First-principles data

| crystal | symmetry | system | functional | remark | result |
|---|---|---|---|---|---|
| niobium monoboride | Pnma | Oᵢ | r²SCAN | sensitive to the k-mesh | E_b of one added O atom 0.02 eV |
| Al₄Si | I4/m | Oᵢ | r²SCAN | - | E_b of one added O atom 3.74 eV; ΔV on adding one O atom 10.8 Å3; net cell magnetic moment change ΔM for one added O atom 0.00 μB |